Simulation summary

Within DFT (PBEsol), Mo$_{2}$AlRh in I4/mmm is found to have a volume of the conventional unit cell of 115.5 Å³, a number of atoms in the cell of 8 and a volume per atom of 14.44 Å³.

Within r2SCAN meta-GGA, NdFeO3 in Pnma is found to have a volume of the conventional unit cell (Z = 4) of 237.0 Å³.